Simulation summary

Compound  Symmetry  Functional  Remark  Result
SnPTe3  R-3  r2SCAN  -  unit-cell volume (hexagonal axes) 1061 Å³; number of formula units Z 6
Pd4Co5H  I4/mmm, no. 139  r2SCAN  -  unit-cell volume (Z = 2) 237.8 Å³
MgSrSi4  P6/mmm, no. 191  r2SCAN  -  unit-cell volume 117.3 Å³; number of formula units Z 1
HgF  I4/mmm  PET-OMATPES (a learned potential that was trained on r2SCAN), at its own relaxed structure and not DFT's  -  unit-cell volume 147.0 Å³; number of atoms in the cell 8
rock-salt RbF  Fm-3m, no. 225  HSEsol  -  unit-cell volume (Z = 4) 174.5 Å³
PuCe5N6  C2/m, no. 12  r2SCAN  -  unit-cell volume 388.1 Å³; number of atoms in the cell 24
NaC4  P-1, no. 2  r2SCAN+rVV10  -  unit-cell volume 222.3 Å³; number of formula units Z 3
Mo11CrLa12N36  P1, no. 1  r2SCAN  -  unit-cell volume (Z = 1) 972.6 Å³
Fe3Pt  R-3m, no. 166  PET-OMat-S (machine-learned potential)  -  unit-cell volume (hexagonal axes, Z = 3) 156.9 Å³
Sn2Te3  R-3m, no. 166  r2SCAN+rVV10  -  unit-cell volume (hexagonal axes) 477.1 Å³; number of formula units Z 3
Cd2Tl2Cl3I3  P-4m2, no. 115  PBE  doubtful  unit-cell volume 383.5 Å³; number of formula units Z 1
BaC4O4  I41/amd, no. 141  HSE06  -  unit-cell volume 618.5 Å³; number of formula units Z 4
Ni10MoV  P-1, no. 2  PBEsol  -  unit-cell volume 130.3 Å³; number of atoms in the cell 12
Sr3Ni2O4(PO4)2  C2/m  r2SCAN+U  -  unit-cell volume (Z = 4) 951.5 Å³
SbNbP2I2  P-6m2  PBE+D3(BJ)  -  unit-cell volume (Z = 1) 140.4 Å³
CsNa2TlCl4  P2/m  HSE06  -  unit-cell volume 240.1 Å³; number of atoms in the cell 8
V9S8  P1, no. 1  r2SCAN  -  unit-cell volume (17 atoms) 280.7 Å³
NaCaIrH6  F-43m  N12  -  unit-cell volume 359.1 Å³; number of formula units Z 4
Ta  Im-3m, no. 229  r2SCAN+SOC  -  unit-cell volume (2 atoms) 36.09 Å³
Al2CaP2  P63/mmc, no. 194  r2SCAN+rVV10  -  unit-cell volume 211.9 Å³; number of formula units Z 2; volume per atom 21.19 Å³
CdNa2SiS4  I-42m, no. 121  PET-OMAD-S (machine-learned potential)  -  unit-cell volume 323.7 Å³; number of formula units Z 2
InZnLa2  Pmm2, no. 25  PET-MAD-S 1.6 (machine-learned potential)  -  unit-cell volume (4 atoms) 112.0 Å³
Al3GaPSb3  R3m, no. 160  HSE12s  -  unit-cell volume (hexagonal axes) 647.7 Å³; number of formula units Z 3
Y2SiS  C2/m, no. 12  PBEsol  -  unit-cell volume (Z = 2) 177.5 Å³